Computed values

## orthorhombic In6TaVO8 (Pmm2, orthorhombic), (001)-plane biaxial strain: -0.8%
r2SCAN results
volume: 19.2 Å³ per atom

## LaAgSn2(P2S6)2 (P1)
r2SCAN results
volume: 23.1 Å³ per atom

## monoclinic Zr4TiV3As4 (C2/m, monoclinic)
PET-MAD-S 1.6 (machine-learned potential) results
volume: 17.0 Å³ per atom

## tetragonal Nb4VMo5 (P4/mmm, tetragonal)
r2SCAN results
volume: 16.2 Å³ per atom

## rhombohedral Mg2CdSn2S5 (R3m, rhombohedral)
PBEsol results
volume: 20.5 Å³ per atom

## triclinic TiW3(PO4)6 (P1, triclinic)
r2SCAN+U results
volume: 13.8 Å³ per atom

## MnN (P63/mmc)
r2SCAN results
volume: 10.7 Å³ per atom

## monoclinic C7H8CdN4O5S (P2_1, monoclinic)
r2SCAN+rVV10 results
volume: 10.0 Å³ per atom

## cubic CrMn2Ir (Fm-3m, cubic)
MS-PBEl results
remark: doubtful
volume: 13.7 Å³ per atom

## LaIrAl6 (P4/mmm)
LDA results
volume: 18.7 Å³ per atom

## Ti4Co2CuIn4 (P2/m)
BEEF-vdW results
volume: 17.6 Å³ per atom

## tetragonal NOBrF4 (I4cm, tetragonal), pressure: 3 GPa
HSE06+D3 results
volume: 13.6 Å³ per atom